Simulation summary

[MACE-MPA-0 (machine-learned potential)] SnPbSc2O6 [Pmn2_1, No. 31]: conventional cell volume = 259.4 Å³, number of atoms in the cell = 20